First-principles data

Formula & Space group & Method & Unit cell volume (Z = 2) [Å³] & Volume per atom [Å³] \\
\hline
SmPtNiSi2 & I4mm & DFT-PBEsol & 163.8 & 16.38 \\